Calculated properties

compound, symmetry, functional, result
Sr2InAlS5, Cmc21, r²SCAN, "effective e33 along the optimum direction 0.26 C m⁻²; unsigned hydrostatic piezo coefficient dh 5.7 pC/N; maximum k_t² 0.6 %; highest transverse thin-film piezoelectric coefficient e31,f 0.68 C m⁻²; max. energy harvesting FoM 3.5 GPa"
CdMgTe2, P-4m2, r²SCAN+rVV10 and r²SCAN, effective e33 along the optimum direction 0.14 C m⁻²; longitudinal piezoelectric d constant maximised over direction 3.8 pC/N; highest shear-mode piezoelectric charge coefficient 7.1 pC/N; unsigned hydrostatic piezo coefficient dh 0.0 pC/N; maximum g33 over all directions 48.6 mV m/N; maximum k_t² 0.4 %
ε-VO5P, Cc, r²SCAN, effective e33 along the optimum direction 1.10 C m⁻²; longitudinal piezoelectric d constant maximised over direction 20.4 pC/N; highest shear-mode piezoelectric charge coefficient 17.8 pC/N; unsigned hydrostatic piezo coefficient dh 15.3 pC/N; maximum g33 over all directions 196 mV m/N; maximum k_t² 19.2 %
Cu2Bi2O2TeSe, P4mm, r²SCAN, effective e33 along the optimum direction 0.78 C m⁻²; longitudinal piezoelectric d constant maximised over direction 7.8 pC/N; highest shear-mode piezoelectric charge coefficient 12.0 pC/N; unsigned hydrostatic piezo coefficient dh 7.7 pC/N; maximum g33 over all directions 21.2 mV m/N; maximum k_t² 1.7 %
Ag3SbS4, I-42m, r²SCAN, effective e33 along the optimum direction 0.43 C m⁻²; longitudinal piezoelectric d constant maximised over direction 13.3 pC/N; highest shear-mode piezoelectric charge coefficient 28.1 pC/N; unsigned hydrostatic piezo coefficient dh 0.0 pC/N; maximum g33 over all directions 121 mV m/N; maximum k_t² 2.4 %
Zn2K2Si8O19, C2, r²SCAN, effective e33 along the optimum direction 0.29 C m⁻²; longitudinal piezoelectric d constant maximised over direction 3.6 pC/N; highest shear-mode piezoelectric charge coefficient 4.9 pC/N; unsigned hydrostatic piezo coefficient dh 3.8 pC/N; maximum g33 over all directions 65.4 mV m/N; maximum k_t² 1.9 %
IrPdBaO6, P312, r²SCAN and HSE06, effective e33 along the optimum direction 0.17 C m⁻²; longitudinal piezoelectric d constant maximised over direction 3.2 pC/N; highest shear-mode piezoelectric charge coefficient 7.6 pC/N; unsigned hydrostatic piezo coefficient dh 0.0 pC/N; maximum g33 over all directions 22.9 mV m/N; maximum k_t² 0.1 %
Au3AsS3, R3c, r²SCAN, effective e33 along the optimum direction 0.39 C m⁻²; longitudinal piezoelectric d constant maximised over direction 12.8 pC/N; highest shear-mode piezoelectric charge coefficient 12.5 pC/N; unsigned hydrostatic piezo coefficient dh 6.9 pC/N; maximum g33 over all directions 158 mV m/N; maximum k_t² 4.3 %
PtFeHf2Sb2, I-42d, r²SCAN, effective e33 along the optimum direction 0.41 C m⁻²; longitudinal piezoelectric d constant maximised over direction 2.8 pC/N; highest shear-mode piezoelectric charge coefficient 7.4 pC/N; unsigned hydrostatic piezo coefficient dh 0.0 pC/N; maximum g33 over all directions 12.1 mV m/N; maximum k_t² 0.3 %